{"compound": "CrSe", "space_group": "P63/mmc", "method": "MACE-MPA-0 (machine-learned potential)", "remark": "not the ground state", "conventional cell volume (4 atoms) [Å³]": 76.48}
{"compound": "PdBrCl", "space_group": "P-1", "method": "optB86b-vdW", "conventional cell volume (6 atoms) [Å³]": 151.2}
{"compound": "KBaTeF", "space_group": "P4/nmm", "method": "HSE06", "conventional cell volume [Å³]": 248.8, "number of atoms in the cell": 8, "volume per atom [Å³]": 31.10}
{"compound": "EuMg2Sb2", "space_group": "P-3m1", "method": "r2SCAN0", "conventional cell volume (Z = 1) [Å³]": 148.6}
{"compound": "Pu2O2S", "space_group": "P-3m1", "method": "r2SCAN", "conventional cell volume (5 atoms) [Å³]": 90.10}
{"compound": "PdIr", "space_group": "R-3m", "method": "PET-MAD-S 1.6 (machine-learned potential)", "conventional cell volume (hexagonal axes) [Å³]": 174.1, "number of formula units Z": 6}
{"compound": "Rb3TeH", "space_group": "Pm-3m", "method": "r2SCAN", "conventional cell volume (Z = 1) [Å³]": 176.4}
{"compound": "gallium monophosphide", "space_group": "P4_2/mnm", "method": "LDA", "conventional cell volume [Å³]": 166.5, "number of formula units Z": 4, "volume per atom [Å³]": 20.81}
{"compound": "TaNb5AsP5", "space_group": "Imm2", "method": "MACE-MPA-0 (machine-learned potential)", "conventional cell volume [Å³]": 380.6, "number of atoms in the cell": 24}
{"compound": "Pt3PdFe4", "space_group": "P4mm", "method": "r2SCAN", "conventional cell volume [Å³]": 110.7, "number of atoms in the cell": 8}
{"compound": "Fe3WO6", "space_group": "Pa-3", "method": "r2SCAN+U", "conventional cell volume [Å³]": 1010, "number of formula units Z": 8}
{"compound": "Ti3Ga", "space_group": "I4/mmm", "method": "LDA", "conventional cell volume (8 atoms) [Å³]": 121.7}